Calculated properties

DFT (r2SCAN) gives Mn4CuZnC2 (space group P-6m2) a volume of the unit cell (Z = 1) of 88.96 Å³. DFT-PBE predicts that cubic NaAu3 (space group No. 225) has a volume of the conventional unit cell of 301.4 Å³ and a number of formula units Z of 4. DFT-PBE predicts that PrNi9In2 (space group P4/mbm) has a unit cell volume (Z = 2) of 334.1 Å³. DFT-PBEsol predicts that IrRhZnAl (space group P4222) has a volume of the unit cell (16 atoms) of 211.6 Å³. DFT-PBEsol gives KH2PO3Te (space group Cm) a unit cell volume (16 atoms) of 260.1 Å³. AM05 predicts that orthorhombic MgCd3Te4 (space group No. 25) has a unit cell volume of 277.6 Å³ and a number of formula units Z of 1. DFT-PBEsol predicts that trigonal TiSi3C4 (space group No. 156) has a unit cell volume (Z = 1) of 87.78 Å³ and a volume per atom of 10.97 Å³. hybrid DFT (HSE06) gives tetragonal TiNbRh6In4 (space group No. 139) a unit cell volume (24 atoms) of 388.7 Å³.